r²SCAN run on Hf2Ir2PbBi [P-4m2] finished: net moment per formula unit = 0.00 μB